Calculated properties

Q: What does r2SCAN+rVV10 give for GaInPtCa₂As₃ in P3̄m1, no. 164?
A: The volume of the conventional unit cell (Z = 2) is 377.8 Å³.

Task: estimate the DFT (r2SCAN) result for ordered YSi₀.₅Ge₀.₅ in Amm2, no. 38.
Answer: cell volume V 177.4 Å³ and number of atoms in the cell 8

Task: estimate the DFT (r2SCAN) result for Rh₂NiW in I4/mmm, no. 139.
Answer: unit cell volume 107.0 Å³ and number of atoms in the cell 8

Q: What does PET-MAD-S 1.6 (machine-learned potential) give for Ca₄ClF₇ in Pm, no. 6?
A: The volume of the unit cell is 183.6 Å³ and the number of atoms in the cell is 12.

Task: estimate the r2SCAN+rVV10 result for AlZnHgCuTe₄ in Pc, no. 7.
Answer: cell volume V 464.3 Å³ and number of formula units Z 2

Task: estimate the optPBE-vdW result for Sn₅Mg in R32, no. 155.
Answer: unit cell volume (hexagonal axes) 491.2 Å³ and number of formula units Z 3

Task: estimate the PET-MAD-S 1.6 (machine-learned potential) result for Ga₆NP₃As₂ in Pm, no. 6.
Answer: cell volume (12 atoms) 232.2 Å³ and volume per atom 19.35 Å³

Task: estimate the DFT (r2SCAN) result for Heusler AlCu₂Sc.
Answer: unit cell volume 233.4 Å³ and number of atoms in the cell 16

Q: What does DFT (r2SCAN) give for MoAl₂O₅ in P1̄, no. 2?
A: The unit cell volume (Z = 8) is 676.5 Å³ and the volume per atom is 10.57 Å³.

Task: estimate the hybrid DFT (HSE06) result for IrNiSi2 in Pmc21.
Answer: unit cell volume (8 atoms) 103.8 Å³

Task: estimate the r2SCAN+D4 result for Ge2Te3 in P-31m.
Answer: unit-cell volume 298.0 Å³ and number of formula units Z 2

Q: What does PET-OMAD-S (machine-learned potential) give for NbScSi₂ in Pmn2₁, no. 31?
A: The cell volume V is 129.1 Å³ and the number of atoms in the cell is 8.

Q: What does hybrid DFT (HSE06) give for anatase-type SnO2 in I41/amd?
A: The volume of the unit cell (Z = 4) is 162.8 Å³.

Task: estimate the r2SCAN+rVV10 result for HfCs₄Se₄ in P4̄3n, no. 218.
Answer: unit cell volume (Z = 8) 3029 Å³

Q: What does hybrid DFT (HSE06) give for KNaNb2O6 in P4/mmm?
A: The cell volume V is 123.7 Å³ and the number of atoms in the cell is 10.

Task: estimate the DFT (r2SCAN) result for La₂O₂Te in I4/mmm, no. 139.
Answer: volume of the unit cell 224.6 Å³ and number of formula units Z 2